crystal & space group & theory & total magnetic moment per atom [μ_B/atom] \\
\hline
orthorhombic Cs2HgSnTe4 & No. 70 & r²SCAN+rVV10 & 0.00 \\
orthorhombic FePd5 & No. 65 & r2SCAN meta-GGA & 0.87 \\